## LaBa2Te3 (P-3m1)
r2SCAN+rVV10 results
bulk modulus: 41 GPa

## K2TeClF5 (P2_1/c)
r²SCAN results
energy above hull (E_hull): 0.0 meV/atom
cohesive energy: 3.58 eV atom⁻¹
calculated density: 3.16 g cm⁻³
E_form (SOC): -2.495 eV atom⁻¹

## CO2-III (Cmce), at 0.5 GPa
HSE06+D3 results
electron effective mass: 0.70 m0

## CdHg3Te4 (P-43m)
r2SCAN+rVV10 results
average volume per atom: 34.7 Å³/atom

## CoRh2Sb (I4/mmm)
r²SCAN results
bulk modulus: 201 GPa

## Cu2Pt2La3Ge4 (Immm), neutral interstitial lanthanum (La_{i}), 33-atom cell, from the pure elements
GGA-PBEsol results
ΔEf: 2.43 eV

## 3R-Lu2CCl2, CB electrons
r2SCAN + spin-orbit coupling results
remark: The undoped crystal's own electrons and holes change the coefficient by 10 μV/K or more up to 10¹⁸ per cm³ at 900 K, and the second set's often at heavier doping and lower temperature too. Those values hang on the gap, and on giving electrons and holes the same relaxation time. r2SCAN usually makes a gap too narrow. HSE06 gives these bands a gap of 1.68 eV
absolute Seebeck coefficient S(T = 300 K) at doping level N = 1e+18 cm⁻³: -604 μV/K
absolute Seebeck coefficient S(T = 300 K) at doping level N = 1e+19 cm⁻³: -406 μV/K
absolute Seebeck coefficient S(T = 300 K) at doping level N = 1e+20 cm⁻³: -209 μV/K
absolute Seebeck coefficient S(T = 300 K) at doping level N = 1e+21 cm⁻³: -44 μV/K

## Cr2DySi2C (P4/mmm)
r2SCAN+DMFT at 600 K with a fixed double counting, paramagnetic results
remark: 4f levels left out; 4f moments left out
paramagnetic DMFT band gap: 0.0 eV
DFT+DMFT mass enhancement factor: 1.48
γ_DMFT per f.u.: 15.8 mJ/(mol K²)
largest DMFT instantaneous on-site magnetic moment (z component): 1.91 Bohr magnetons
DMFT long-time local moment along one axis in the paramagnetic state, maximum over sites: 0.47 Bohr magnetons

## Sn3PdSr (I4mm)
r²SCAN results
ħω_p: 4.6 eV
⟨v_F²⟩^(1/2): 0.79 ×10⁶ m/s
total DOS at the Fermi level (both spins): 0.34 per eV per atom
total e–ph coupling constant: 0.44
transport electron-phonon coupling constant: 0.44
λtr-weighted median phonon energy: 9.5 meV

## Sn4Fe (I4/mmm)
r²SCAN results
site-averaged Fe spin moment (incl. induced contributions): 1.85 Bohr magnetons

## TiSr3GeO7 (I4mm)
r²SCAN results
hole eff. mass (directional harmonic avg.): 1.589 m0

## alpha-AlCuCl4, copper vacancy defect (v_{Cu}), in the growth that favours it most
r2SCAN with HSE06 band edges results
remark: further charges may be stable
formation energy for EF in the middle of the band gap: -0.68 eV

## Tl3Cd2I7 (Pbam), (010) surface, 7.4 Å film
TASK results
valence band maximum below the vacuum level: 6.10 eV

## Al2AuPtCa (I4mm)
r²SCAN results
average volume per atom: 19.5 Å³/atom

## Rh3Li2NaTe6 (R-3)
SCAN0 results
calculated band-gap energy: 1.34 eV

## Ir5Zr4Y (P4/mmm)
r²SCAN results
ΔEf: -0.88 eV atom⁻¹